Computed values

Nb2Mn3Al [Cmmm, No. 65] by DFT (PBEsol) => unit cell volume (12 atoms) 160.0 Å³, volume per atom 13.33 Å³
MgSiSb2 [Pna21, No. 33] by PBE+D3(BJ) => volume of the conventional unit cell (16 atoms) 484.8 Å³